Simulation summary

| Compound | Space group | Functional | p-type Fermi-level pinning energy relative to the valence band maximum [eV] | Depth of the n-type pinning level below EC [eV] |
|---|---|---|---|---|
| orthorhombic arsenic(II) sulfide (AsS) | #60 | r²SCAN+rVV10 with HSE06 band edges | -0.42 | 0.18 |